[r2SCAN meta-GGA] Pt3Ru2 (R-3m): energy of formation = -0.02 eV per atom
[r2SCAN meta-GGA] Ni2Sc2Zn3 (C2/m): energy of formation = -0.45 eV per atom
[r2SCAN meta-GGA] B4RuSc (Pbam): energy of formation = -0.68 eV per atom
[r2SCAN meta-GGA] MnNb2Ti (I4/mmm): energy of formation = 0.03 eV per atom